Calculated properties

| compound | space group | theory | result | expt. |
|---|---|---|---|---|
| YNiIn | P-62m | r2SCAN, harmonic | S_vib(298 K, r2SCAN) 117.0 J/(mol K); ω_max(Γ) (r2SCAN, no LO-TO splitting) 197 1/cm; most negative vibrational frequency with the r2SCAN meta-GGA (0 if all frequencies are real) 0 1/cm; min. optical phonon freq. at Γ (DFT-r2SCAN, neg. if imag.) 84 1/cm; r²SCAN mean phonon frequency 127 1/cm; zero-point energy (r2SCAN) 23.6 meV atom⁻¹ | - |
| rocksalt hafnium nitride (HfN) | Fm3̄m | r2SCAN, harmonic | S_vib(298 K, r2SCAN) 46.4 J/(mol K); ω_max(Γ) (r2SCAN, no LO-TO splitting) 492 1/cm; most negative vibrational frequency with the r2SCAN meta-GGA (0 if all frequencies are real) 0 1/cm; min. optical phonon freq. at Γ (DFT-r2SCAN, neg. if imag.) 492 1/cm; r²SCAN mean phonon frequency 313 1/cm; zero-point energy (r2SCAN) 58.2 meV atom⁻¹ | standard entropy = 45.66 J/(mol K) (298 K) |
| copper nickel selenide (CuNi₄Se₈) | F4̄3m | r2SCAN, harmonic | S_vib(298 K, r2SCAN) 422 J/(mol K); ω_max(Γ) (r2SCAN, no LO-TO splitting) 278 1/cm; most negative vibrational frequency with the r2SCAN meta-GGA (0 if all frequencies are real) 0 1/cm; min. optical phonon freq. at Γ (DFT-r2SCAN, neg. if imag.) 97 1/cm; r²SCAN mean phonon frequency 175 1/cm; zero-point energy (r2SCAN) 32.6 meV atom⁻¹ | - |
| sodium barium copper sulfide (NaBa₂Cu₃S₅) | C2/m | r2SCAN, harmonic | S_vib(298 K, r2SCAN) 406 J/(mol K); ω_max(Γ) (r2SCAN, no LO-TO splitting) 477 1/cm; most negative vibrational frequency with the r2SCAN meta-GGA (0 if all frequencies are real) 0 1/cm; min. optical phonon freq. at Γ (DFT-r2SCAN, neg. if imag.) 62 1/cm; r²SCAN mean phonon frequency 155 1/cm; zero-point energy (r2SCAN) 28.8 meV atom⁻¹ | - |
| F₃Ge₅Li₁₃Ni₆O₂₁ | Cm | harmonic phonons (r2SCAN, with PBEsol+U's Born charges) | S_vib(298 K, r2SCAN) 768 J/(mol K); ω_max(Γ) (r2SCAN, no LO-TO splitting) 715 1/cm; min. optical phonon freq. at Γ (DFT-r2SCAN, neg. if imag.) 53 1/cm; r²SCAN mean phonon frequency 374 1/cm; zero-point energy (r2SCAN) 69.6 meV atom⁻¹; highest lattice vibrational frequency from the r2SCAN meta-GGA 726 1/cm | - |
| hafnium nitride (Hf₄N₃) | R3m | r2SCAN, harmonic | S_vib(298 K, r2SCAN) 170.8 J/(mol K); ω_max(Γ) (r2SCAN, no LO-TO splitting) 561 1/cm; most negative vibrational frequency with the r2SCAN meta-GGA (0 if all frequencies are real) 0 1/cm; min. optical phonon freq. at Γ (DFT-r2SCAN, neg. if imag.) 60 1/cm; r²SCAN mean phonon frequency 296 1/cm; zero-point energy (r2SCAN) 55.0 meV atom⁻¹ | - |
| PrPt8P2 | C2/m | r2SCAN, harmonic | S_vib(298 K, r2SCAN) 428 J/(mol K); ω_max(Γ) (r2SCAN, no LO-TO splitting) 437 1/cm; most negative vibrational frequency with the r2SCAN meta-GGA (0 if all frequencies are real) 0 1/cm; min. optical phonon freq. at Γ (DFT-r2SCAN, neg. if imag.) 61 1/cm; r²SCAN mean phonon frequency 150 1/cm; zero-point energy (r2SCAN) 27.9 meV atom⁻¹ | - |
| Ag₅Al₂ intermetallic | C2/c | r2SCAN, harmonic | S_vib(298 K, r2SCAN) 273.0 J/(mol K); ω_max(Γ) (r2SCAN, no LO-TO splitting) 250 1/cm; most negative vibrational frequency with the r2SCAN meta-GGA (0 if all frequencies are real) 0 1/cm; min. optical phonon freq. at Γ (DFT-r2SCAN, neg. if imag.) 58 1/cm; r²SCAN mean phonon frequency 134 1/cm; zero-point energy (r2SCAN) 24.9 meV atom⁻¹ | - |
| nickel palladium silicide (NiPdSi₂) | Pmc2₁ | r2SCAN, harmonic | S_vib(298 K, r2SCAN) 104.0 J/(mol K); ω_max(Γ) (r2SCAN, no LO-TO splitting) 397 1/cm; most negative vibrational frequency with the r2SCAN meta-GGA (0 if all frequencies are real) 0 1/cm; min. optical phonon freq. at Γ (DFT-r2SCAN, neg. if imag.) 116 1/cm; r²SCAN mean phonon frequency 233 1/cm; zero-point energy (r2SCAN) 43.3 meV atom⁻¹ | - |
| manganese cobalt silicide (Mn₃Co₄Si) | I4/mmm | r2SCAN, harmonic | S_vib(298 K, r2SCAN) 184.0 J/(mol K); ω_max(Γ) (r2SCAN, no LO-TO splitting) 353 1/cm; most negative vibrational frequency with the r2SCAN meta-GGA (0 if all frequencies are real) 0 1/cm; min. optical phonon freq. at Γ (DFT-r2SCAN, neg. if imag.) 208 1/cm; r²SCAN mean phonon frequency 248 1/cm; zero-point energy (r2SCAN) 46.0 meV atom⁻¹ | - |
| Rh₄Zn₃Sn intermetallic | P4/mmm | r2SCAN, harmonic | S_vib(298 K, r2SCAN) 261.6 J/(mol K); ω_max(Γ) (r2SCAN, no LO-TO splitting) 247 1/cm; most negative vibrational frequency with the r2SCAN meta-GGA (0 if all frequencies are real) 0 1/cm; min. optical phonon freq. at Γ (DFT-r2SCAN, neg. if imag.) 96 1/cm; r²SCAN mean phonon frequency 165 1/cm; zero-point energy (r2SCAN) 30.6 meV atom⁻¹ | - |